tetragonal CaSe$_5$Y$_4$ (I4/m) was studied in DFT-r2SCAN, where its reflectance (450 nm) equals 6 %, its reflectance (550 nm) equals 41 %, its reflectance (633 nm) equals 69 % and its reflectance (650 nm) equals 72 %.
hexagonal B$_6$HfTa$_2$ (P6/mmm) was studied in DFT-r2SCAN, where its reflectance (450 nm) equals 48 %, its reflectance (550 nm) equals 63 %, its reflectance (633 nm) equals 68 % and its reflectance (650 nm) equals 69 %.
Within DFT-r2SCAN, MoFe4Ru (F-43m) is found to have a reflectance (450 nm) of 60 %, a reflectance (550 nm) of 61 %, a reflectance (633 nm) of 65 % and a reflectance (650 nm) of 65 %.
Within DFT-r2SCAN, orthorhombic CuMgSr (Immm) is found to have a reflectance (450 nm) of 62 %, a reflectance (550 nm) of 67 %, a reflectance (633 nm) of 69 % and a reflectance (650 nm) of 70 %.
Within DFT-r2SCAN, orthorhombic CHf$_3$Sn (Cmcm) is found to have a reflectance (450 nm) of 41 %, a reflectance (550 nm) of 45 %, a reflectance (633 nm) of 48 % and a reflectance (650 nm) of 49 %.
Within DFT-r2SCAN, tetragonal Co$_2$Ge$_2$Yb (I4/mmm) is found to have a reflectance (450 nm) of 44 %, a reflectance (550 nm) of 38 %, a reflectance (633 nm) of 47 % and a reflectance (650 nm) of 48 %.
rhombohedral Pd$_4$Sc$_3$Zr (R$\bar{3}$m) was studied in DFT-r2SCAN, where its reflectance (450 nm) equals 23 %, its reflectance (550 nm) equals 45 %, its reflectance (633 nm) equals 59 % and its reflectance (650 nm) equals 61 %.
rhombohedral Y2SnC (R-3m) was studied in DFT-r2SCAN, where its reflectance (450 nm) equals 43 %, its reflectance (550 nm) equals 49 %, its reflectance (633 nm) equals 50 % and its reflectance (650 nm) equals 51 %.